DFT results

[r²SCAN] α-NaAlO2 (space group R-3m): Debye sound velocity = 5.96 km/s, fastest elastic wave speed in any crystal direction = 9.89 km/s, speed of the slowest acoustic mode in its slowest direction = 4.67 km/s, polycrystalline specific acoustic impedance ρv_L = 32.6 MRayl, κ_min (Cahill, 300 K) = 1.67 W/(m K)
[B3PW91] Pb1 Si6 Sn1 (space group #111): calculated bandgap = 0.75 eV
[r²SCAN] ZrRu3C (space group Pm-3m): average volume per atom = 13.5 Å³ per atom
[r2SCAN+rVV10] Mo1 Se2 Sn5 (space group #164): atomisation energy per atom = 3.78 eV per atom, DOS at the Fermi level = 0.336 per eV per atom
[r2SCAN+rVV10] BS (boron monosulfide) (space group #58): density = 2.77 g/cm³, decomposition energy (negative if stable) = 149 meV atom⁻¹, atomisation energy per atom = 5.03 eV per atom
[r²SCAN] CSi3 (space group R3m): density of electronic states g(E) within roughly 0.2 eV on either side of the Fermi level = 0.154 states/eV per atom, mean Fermi velocity ⟨vF⟩ = 6.835 10⁵ m/s
[GGA-PBEsol] AlVC2 (space group R-3m): directionally averaged resistivity–mean free path product = 12.96 10⁻¹⁶ Ω m², in-plane ρλ product = 11.74 10⁻¹⁶ Ω m², product of resistivity and electron mean free path along the c direction = 16.34 10⁻¹⁶ Ω m², ν_VRH = 0.253, aggregate compressional wave velocity VP = 9.955 km/s, vt (polycrystal) = 5.721 km/s
[PBE0@PBE] antifluorite sodium telluride, -2.4% biaxial (001) strain at constant perpendicular cell length: calculated bandgap = 3.66 eV